Calculated properties

Calculations on CePuCl$_{6}$ (P$\bar{6}$, No. 174) with r²SCAN+U yield a convex hull distance ΔE$_{hull}$ of 1 meV per atom and a density of 4.76 g cm⁻³.
With r2SCAN, we obtain for CaZnAsF (P4/nmm, No. 129) a convex hull distance ΔE$_{hull}$ of 29 meV per atom, a cohesive energy of 3.89 eV per atom and a density of 4.78 g cm⁻³.
With r²SCAN+rVV10, we obtain for TlCdScTe3 (P21/m) a convex hull distance ΔE$_{hull}$ of 50 meV per atom, a cohesive energy of 3.41 eV per atom, a density of 6.47 g cm⁻³ and a formation energy with SOC of -0.812 eV per atom.
With r²SCAN+U, we obtain for K$_{2}$Cu$_{2}$TeO$_{6}$ (C2/m, No. 12) a convex hull distance ΔE$_{hull}$ of 0.0 meV per atom, a density of 4.55 g cm⁻³ and a formation energy with SOC of -1.337 eV per atom.
With r²SCAN+U+rVV10, we obtain for In$_{3}$Cr$_{2}$Cl$_{9}$ (P6$_{3}$/mmc, No. 194) a convex hull distance ΔE$_{hull}$ of 14 meV per atom and a density of 3.66 g cm⁻³.
With r²SCAN+rVV10, we obtain for Cs2TaBr5Cl (I4mm) a convex hull distance ΔE$_{hull}$ of 0.0 meV per atom, a cohesive energy of 3.72 eV per atom, a density of 4.86 g cm⁻³ and a formation energy with SOC of -1.647 eV per atom.
With r2SCAN, we obtain for wurtzite-stannite CZGS (Pmn21) a convex hull distance ΔE$_{hull}$ of 6 meV per atom, a cohesive energy of 3.68 eV per atom and a density of 4.41 g cm⁻³. Experimentally, it has a density of 4.37 g/cm³ (orthorhombic wurtz-stannite, observed).
With r2SCAN, we obtain for K$_{2}$ReF$_{8}$ (Pnma, No. 62) a convex hull distance ΔE$_{hull}$ of 0.0 meV per atom, a cohesive energy of 4.22 eV per atom, a density of 4.41 g cm⁻³ and a formation energy with SOC of -2.732 eV per atom. As measured, K2ReF8 (Pnma) has a density of 4.35 g/cm³.
With r2SCAN, we obtain for NaPaOSe2 (Cmcm) a convex hull distance ΔE$_{hull}$ of 45 meV per atom, a cohesive energy of 5.22 eV per atom, a density of 6.22 g cm⁻³ and a formation energy with SOC of -2.167 eV per atom.
With r²SCAN+rVV10, we obtain for C$_{16}$H$_{12}$FNO$_{5}$S (P$\bar{1}$, No. 2) a convex hull distance ΔE$_{hull}$ of 297 meV per atom, a cohesive energy of 5.12 eV per atom and a density of 1.57 g cm⁻³.
With r²SCAN+U, we obtain for AgNiF$_{6}$ (P2$_{1}$/c, No. 14) a convex hull distance ΔE$_{hull}$ of 34 meV per atom and a density of 4.70 g cm⁻³.
Calculations on GdSeF (P4/nmm, No. 129) with r2SCAN yield a convex hull distance ΔE$_{hull}$ of 0.0 meV per atom, a cohesive energy of 5.63 eV per atom and a density of 7.71 g cm⁻³.
Calculations on TlAgMnI$_{4}$ (I$\bar{4}$, No. 82) with r²SCAN+U+rVV10 yield a convex hull distance ΔE$_{hull}$ of 73 meV per atom, a density of 5.43 g cm⁻³ and a formation energy with SOC of -0.546 eV per atom.
With r²SCAN+rVV10, we obtain for Ra$_{3}$CeInS$_{6}$ (R$\bar{3}$c, No. 167) a convex hull distance ΔE$_{hull}$ of 0.0 meV per atom, a cohesive energy of 4.84 eV per atom, a density of 5.93 g cm⁻³ and a formation energy with SOC of -2.065 eV per atom.
With r2SCAN, we obtain for K$_{4}$PbPu$_{3}$O$_{12}$ (Im$\bar{3}$m, No. 229) a convex hull distance ΔE$_{hull}$ of 24 meV per atom, a cohesive energy of 4.92 eV per atom, a density of 6.67 g cm⁻³ and a formation energy with SOC of -2.470 eV per atom.
With r²SCAN+U+rVV10, we obtain for MnCrSnCl6 (Cc) a convex hull distance ΔE$_{hull}$ of 29 meV per atom, a density of 3.25 g cm⁻³ and a formation energy with SOC of -1.341 eV per atom.